Y2TeS (R-3m) was studied in HSE06 hybrid DFT, where its formation energy equals -1.89 eV atom⁻¹.

Ba6CdBiSb (P-6) was studied in SevenNet-0 (machine-learned potential), where its formation energy equals -0.76 eV atom⁻¹.

(C6H8N2)(C6I2F4) (P-1) was studied in r2SCAN+rVV10, where its formation energy equals -0.26 eV atom⁻¹.

Within r2SCAN+rVV10, Al5AsP4 (Cmc21) is found to have a formation energy of -0.70 eV atom⁻¹.

orthorhombic CaMg14Si (Amm2) was studied in r2SCAN meta-GGA, where its formation energy equals 0.01 eV atom⁻¹.

Within r2SCAN+rVV10, monoclinic Zn2Si2As3P (C2) is found to have a formation energy of -0.30 eV atom⁻¹.

orthorhombic CuSO4 (cupric sulfate) (Pnma) was studied in DFT (PBE), where its formation energy equals -1.02 eV atom⁻¹. In experiments on CuSO4 (Pnma), the formation enthalpy is -771.4 kJ/mol (orthorhombic).

tetragonal Nb3W4Cr (P4/mmm) was studied in r2SCAN meta-GGA, where its formation energy equals 0.05 eV atom⁻¹.

tetragonal K2CuAuCl6 (I4/mmm) was studied in r2SCAN+rVV10, where its formation energy equals -1.31 eV atom⁻¹.

tetragonal CoCuGe (P4/nmm) was studied in r2SCAN meta-GGA, where its formation energy equals 0.04 eV atom⁻¹.

Within r2SCAN meta-GGA, orthorhombic MoIrSi (Pnma) is found to have a formation energy of -0.54 eV atom⁻¹.

cubic Fr2TlSbBr6 (Fm-3m) was studied in r2SCAN+rVV10, where its formation energy equals -1.29 eV atom⁻¹.

tetragonal SrRu2P2 (I4/mmm) was studied in r2SCAN meta-GGA, where its formation energy equals -1.04 eV atom⁻¹.

Within HSE06 hybrid DFT, orthorhombic MoWPt4 (Pmmn) (remark: doubtful: it includes the strain energy of another functional's geometry) is found to have a formation energy of -0.41 eV atom⁻¹.

jadeite (NaAlSi2O6) (C2/c) was studied in r2SCAN meta-GGA, where its formation energy equals -3.01 eV atom⁻¹. As measured, it has a formation enthalpy of -3032.8 kJ/mol (jadeite, 298 K).

Tl2CdSiS4 (I-42m) was studied in r2SCAN+rVV10, where its formation energy equals -0.70 eV atom⁻¹.

rhombohedral Al4N3As (R-3m) was studied in DFT-LDA (remark: doubtful: it includes the strain energy of another functional's geometry), where its formation energy equals -0.98 eV atom⁻¹.

tetragonal Pt5Ag (P4/mmm) was studied in r2SCAN meta-GGA, where its formation energy equals 0.01 eV atom⁻¹.

Co2BeGe (Fm-3m) was studied in r2SCAN meta-GGA, where its formation energy equals -0.18 eV atom⁻¹.

orthorhombic Cs2LiVS4 (Fddd) was studied in r2SCAN+rVV10, where its formation energy equals -1.40 eV atom⁻¹.

triclinic N2O4 (dinitrogen tetraoxide) (P-1) was studied in r2SCAN+rVV10, where its formation energy equals -0.22 eV atom⁻¹.

Gd2HgS4 (I-42d) was studied in r2SCAN meta-GGA, where its formation energy equals -1.70 eV atom⁻¹.

Within r2SCAN meta-GGA, PdSnGe (C2/m) is found to have a formation energy of -0.31 eV atom⁻¹.

Within r2SCAN meta-GGA, Sc3Re2Si4 (C2/c) is found to have a formation energy of -0.75 eV atom⁻¹.

rhombohedral Y2Ni15Zn2 (R-3m) was studied in r2SCAN meta-GGA, where its formation energy equals -0.21 eV atom⁻¹.

Within r2SCAN meta-GGA, trigonal RbGaSnF6 (P3) is found to have a formation energy of -2.79 eV atom⁻¹.

BaCdSn2Se4 (C2/m) was studied in r2SCAN meta-GGA, where its formation energy equals -0.94 eV atom⁻¹.

Within r2SCAN meta-GGA, tetragonal Y2PdCu (P4/mmm) is found to have a formation energy of -0.55 eV atom⁻¹.

triclinic Pb2HgCrO6 (P-1) was studied in r2SCAN+rVV10, where its formation energy equals -1.45 eV atom⁻¹.

monoclinic ZnBe2S3 (Cc) was studied in MS-PBEl, where its formation energy equals -0.97 eV atom⁻¹.

rhombohedral Y2CoWO6 (R-3) was studied in WC (remark: doubtful: it includes the strain energy of another functional's geometry), where its formation energy equals -2.55 eV atom⁻¹.

Within r2SCAN+rVV10, monoclinic Rb2RhNp2S6 (C2/m) is found to have a formation energy of -1.49 eV atom⁻¹.